Task: estimate the r²SCAN result for LiNi(SeO4)2 [P-1].
Answer: cell volume V 138.5 Å³ and number of formula units Z 1

Task: estimate the r²SCAN+rVV10 result for P8Se3S [Cm].
Answer: unit cell volume 501.6 Å³, number of atoms in the cell 24 and volume per atom 20.90 Å³